Calculated properties

- CrCuO6Sb (P42nm): r²SCAN+U phonon band center 395 cm^-1, Debye temperature from the mean phonon frequency 758 K, max. phononic bandgap width 6 cm^-1, ZPVE 73.5 meV/atom, specific heat capacity at constant volume cV (T = 298 K) 0.493 J/g·K
- EuO8Se2V (P-1): r2SCAN meta-GGA calculated lowest direct bandgap 0.34 eV
- Cl2I4PtRb2 (C2/m): r²SCAN+rVV10 shortest Pt–Cl bond length 2.35 Å, shortest Pt–I bond length 2.69 Å, shortest Rb–Cl bond length 3.34 Å
- Ag2AuGaF6 (C2/m): PET-MAD-S 1.6 (machine-learned potential) enthalpy of formation -1.8 eV/atom